First-principles data

DFT (PBE) run on Ge3Si11C2 in Cm, monoclinic finished: cell volume V (32 atoms) = 588.8 Å³
r2SCAN+rVV10 run on half-Heusler TiPtGe in F-43m finished: cell volume V (Z = 4) = 209.4 Å³
DFT (PBEsol) run on magnesium phosphide (Mg3P2) in P-3m1, trigonal finished: cell volume V = 96.04 Å³, number of atoms in the cell = 5
DFT (PBEsol) run on Mg4TiSiO8 in F-43m, cubic finished: cell volume V (Z = 4) = 559.2 Å³, volume per atom = 9.986 Å³
DFT (r2SCAN) run on scheelite-type cesium pertechnetate finished: cell volume V = 511.0 Å³, number of formula units Z = 4
DFT (PBEsol) run on Na2Ag3F4Br in Cm, monoclinic finished: cell volume V = 321.3 Å³, number of formula units Z = 2
PET-OMat-S (machine-learned potential) run on Sn2Cd3S3Se2 in R3m finished: cell volume V (hexagonal axes, Z = 3) = 923.6 Å³
DFT (PBEsol) run on Ga2PAs in P3m1, trigonal finished: cell volume V (4 atoms) = 85.40 Å³, volume per atom = 21.35 Å³
DFT (PBEsol) run on Cd3Zn2S5 in I-4m2, tetragonal finished: cell volume V = 448.7 Å³, number of formula units Z = 2, volume per atom = 22.44 Å³
mBEEF run on Cs2SnCl2Br2 in I4/mmm finished: cell volume V = 575.4 Å³, number of atoms in the cell = 14, volume per atom = 41.10 Å³
DFT (r2SCAN) run on Hf2Nb2Al3 in P6/mmm, hexagonal finished: cell volume V (7 atoms) = 125.0 Å³
PET-MAD-S 1.6 (machine-learned potential) run on CaMgHg2Al2 in C2/m finished: cell volume V (12 atoms) = 258.1 Å³
DFT (r2SCAN) run on Li3Mn3Sn2 in P-3m1, trigonal finished: cell volume V = 278.2 Å³, number of formula units Z = 2
PET-MAD-S 1.6+D3(BJ) (machine-learned potential) run on C20H8S2 in P21/c, monoclinic (remark: doubtful: it relaxed to a cell whose proportions differ from the given one's by over 8%) finished: cell volume V = 638.1 Å³, number of formula units Z = 2
DFT (PBEsol) run on NbMo6 in R-3m, rhombohedral finished: cell volume V (hexagonal axes) = 327.8 Å³, number of atoms in the cell = 21
DFT (PBE) run on AlCu in P4/mmm, tetragonal finished: cell volume V (2 atoms) = 27.00 Å³
r2SCAN+U run on Cu2TaNbO6 in C2, monoclinic finished: cell volume V (20 atoms) = 303.8 Å³
r2SCAN+rVV10 run on Cs3K8SbTe4 in I4/m finished: cell volume V (Z = 2) = 1462 Å³
SevenNet-0 (machine-learned potential) run on CoNi3Al4 in P4/mmm, tetragonal finished: cell volume V (Z = 1) = 95.39 Å³
DFT (PBE) run on GeTiO4 in Cmmm, orthorhombic finished: cell volume V = 123.0 Å³, number of formula units Z = 2, volume per atom = 10.25 Å³
r2SCAN+SOC run on NbLiCu4 in F-43m, cubic finished: cell volume V (Z = 4) = 314.5 Å³
DFT (PBEsol) run on potassium disilicate (K2Si2O5) in Cc, monoclinic finished: cell volume V (Z = 12) = 1663 Å³, volume per atom = 15.40 Å³
DFT (PBEsol) run on Ta4GeSi7 in Imm2, orthorhombic finished: cell volume V = 350.5 Å³, number of formula units Z = 2, volume per atom = 14.60 Å³
DFT (r2SCAN) run on KBiZr2O6 in P4/mmm finished: cell volume V (10 atoms) = 140.8 Å³